formula & space group & theory & powder's static d [pm/V] & static d for like polarisations in the best direction [pm/V] \\
\hline
orthorhombic RbTiO$_2$(OH) & Ama2 & r²SCAN, static, by perturbation theory & 1.51 & 3.18 \\
orthorhombic Ag$_3$PS$_4$ & Pmn2$_1$ & r²SCAN, static, by perturbation theory & 8.80 & 17.19 \\
monoclinic BaGaH$_5$ & P2$_1$ & r²SCAN, static, by perturbation theory & 6.70 & 11.30 \\